Computed values

Within r²SCAN+rVV10 shifted to the HSE06 gap, K₂GeAs₂ (space group Ibam) is found to have a refractive index at 589 nm for light polarized along a of 2.80, a n (E ∥ b, λ = 589 nm) of 2.87 and a real part of the refractive index for E ∥ c at 589 nm of 3.27.

C₆H₄O₂NCl (space group P1̄) was studied in r²SCAN+rVV10 shifted to the HSE06 gap, where its index of refraction at 589 nm approximately perpendicular to the bc-plane equals 1.52, its principal index of refraction at λ = 589 nm with vibration direction 14° from c equals 1.91 and its index of refraction at 41° to the b-axis for a wavelength of 589 nm equals 2.04.

Within r²SCAN+rVV10 shifted to the HSE06 gap, Rb₂KGaSb₂ (space group Ibam) is found to have a refractive index at 589 nm for light polarized along a of 3.31, a n (E ∥ b, λ = 589 nm) of 2.93 and a real part of the refractive index for E ∥ c at 589 nm of 3.43.

Within r²SCAN+rVV10 shifted to the HSE06 gap, P₂Se (space group Cm) is found to have a RI (589 nm, ⊥ bc plane) of 2.79, a real part of the refractive index for E ∥ c at 589 nm of 3.25 and a n (E ∥ b, λ = 589 nm) of 3.42.

Within r²SCAN shifted to the HSE06 gap, RbVO(P2O7) (space group P21/c) is found to have a principal index of refraction at λ = 589 nm with vibration direction 21° from c of 1.76, a n (E ∥ b, λ = 589 nm) of 1.81 and an index of refraction at 589 nm along a principal axis tilted 22° from a of 1.86.

K₃MnSc₂S₆ (space group C2/m) was studied in r²SCAN shifted to the HSE06 gap, where its principal index of refraction at λ = 589 nm with vibration direction 13° from c equals 2.32, its index of refraction at 589 nm along a principal axis tilted 31° from a equals 2.63 and its index of refraction at 3° to the b-axis for a wavelength of 589 nm equals 3.03.

KTlAgCl₃ (space group P2₁/m) was studied in r²SCAN+rVV10 shifted to the HSE06 gap, where its index of refraction at 589 nm along a principal axis tilted 25° from a equals 1.88, its n (E ∥ b, λ = 589 nm) equals 1.89 and its principal index of refraction at λ = 589 nm with vibration direction 19° from c equals 1.91.

In₂UBr₄Cl₂ (space group C2/m) was studied in r²SCAN+U shifted to the HSE06 gap, where its principal index of refraction at λ = 589 nm with vibration direction 6° from c equals 2.01, its n (E ∥ b, λ = 589 nm) equals 2.01 and its index of refraction at 589 nm approximately perpendicular to the bc-plane equals 2.07.

Within r²SCAN+rVV10 shifted to the HSE06 gap, C₈H₂₀Cl₄O₆Tc (space group Fdd2) is found to have a refractive index at 589 nm for light polarized along a of 1.77, a n (E ∥ b, λ = 589 nm) of 1.74 and a real part of the refractive index for E ∥ c at 589 nm of 1.69.

CaCoSi₂O₆ pyroxene was studied in r²SCAN+U shifted to the HSE06 gap, where its principal index of refraction at λ = 589 nm with vibration direction 33° from c equals 1.72, its n (E ∥ b, λ = 589 nm) equals 1.74 and its index of refraction at 589 nm along a principal axis tilted 49° from a equals 1.75.

Within r²SCAN shifted to the HSE06 gap, ZnSeO₄ (space group Pnma) is found to have a refractive index at 589 nm for light polarized along a of 1.81, a n (E ∥ b, λ = 589 nm) of 1.84 and a real part of the refractive index for E ∥ c at 589 nm of 1.82.

Gd₂Ni₂O₅ (space group P4/mmm) was studied in r²SCAN+U shifted to the HSE06 gap, where its no(589 nm) equals 2.43 and its real part of the refractive index for E ∥ c at 589 nm equals 2.56.

C₁₂H₈Cl₃NO₂S (space group P1̄) was studied in r²SCAN+rVV10 shifted to the HSE06 gap, where its index of refraction at 589 nm along a principal axis tilted 52° from a equals 1.70, its index of refraction at 30° to the b-axis for a wavelength of 589 nm equals 1.87 and its index of refraction at 589 nm along a principal axis tilted 38° from a equals 1.95.

Within r²SCAN+rVV10 shifted to the HSE06 gap, CrV₂S₆ (space group P2/c) is found to have a principal index of refraction at λ = 589 nm with vibration direction 44° from c of 3.26, a n (E ∥ b, λ = 589 nm) of 3.26 and an index of refraction at 589 nm along a principal axis tilted 25° from a of 3.17.

Within r²SCAN+rVV10 shifted to the HSE06 gap, Rb₂HgTiS₄ (space group Fddd) is found to have a refractive index at 589 nm for light polarized along a of 2.35, a n (E ∥ b, λ = 589 nm) of 2.27 and a real part of the refractive index for E ∥ c at 589 nm of 2.27.

K₄(CO₃)₂·3H₂O (space group C2/c) was studied in r²SCAN+rVV10 shifted to the HSE06 gap, where its n (E ∥ b, λ = 589 nm) equals 1.52, its index of refraction at 589 nm along a principal axis tilted 21° from a equals 1.53 and its principal index of refraction at λ = 589 nm with vibration direction 52° from c equals 1.55. As measured, it has a refractive index of 1.51 (at 589 nm, greatest principal value).

Within r²SCAN+rVV10 shifted to the HSE06 gap, Bi₂Te₃ (space group R3m) is found to have a no(589 nm) of 6.49 and a real part of the refractive index for E ∥ c at 589 nm of 6.78. Measurements on Bi2Te3 (R-3m) find a refractive index of 9.2. Measurements on Bi2Te3 (phase not stated) find a refractive index of 9.2 (single crystal, in the basal plane, over 8-14 um wavelength).

Within r²SCAN+U shifted to the HSE06 gap, RaCo₃V₂O₈(OH)₂ (space group R3̄m) is found to have a no(589 nm) of 2.06 and a real part of the refractive index for E ∥ c at 589 nm of 2.10.

Within r²SCAN+U shifted to the HSE06 gap, BaNi(PO₄)₂ (space group C2/m) is found to have an index of refraction at 589 nm along a principal axis tilted 38° from a of 2.16, a principal index of refraction at λ = 589 nm with vibration direction 33° from c of 2.42 and a n (E ∥ b, λ = 589 nm) of 2.48.

AgInS₂ (space group R3̄m) was studied in r²SCAN shifted to the HSE06 gap, where its no(589 nm) equals 3.13 and its real part of the refractive index for E ∥ c at 589 nm equals 3.10. Experimentally, AgInS2 (chalcopyrite, I-42d) has a refractive index of 2.5.

Within r²SCAN shifted to the HSE06 gap, Y₂GeRuO₈ (space group C2) is found to have a n (E ∥ b, λ = 589 nm) of 2.37, a refractive index at 589 nm normal to the ab plane of 2.66 and a refractive index at 589 nm for light polarized along a of 2.84.

Ag₄MnGe₂S₇ (space group Cc) was studied in r²SCAN shifted to the HSE06 gap, where its index of refraction at 5° to the b-axis for a wavelength of 589 nm equals 2.71, its principal index of refraction at λ = 589 nm with vibration direction 25° from c equals 2.72 and its index of refraction at 589 nm along a principal axis tilted 28° from a equals 2.82.

C₁₀H₆O₂S₂ (space group P2₁/c) was studied in r²SCAN+rVV10 shifted to the HSE06 gap, where its principal index of refraction at λ = 589 nm with vibration direction 26° from c equals 2.08, its index of refraction at 589 nm along a principal axis tilted 34° from a equals 2.14 and its n (E ∥ b, λ = 589 nm) equals 2.19.

BaCdP₂O₇ (space group P1̄) was studied in r²SCAN shifted to the HSE06 gap, where its refractive index at 589 nm nearly normal to the ab plane equals 1.70, its index of refraction at 37° to the b-axis for a wavelength of 589 nm equals 1.70 and its index of refraction at 589 nm along a principal axis tilted 40° from a equals 1.71.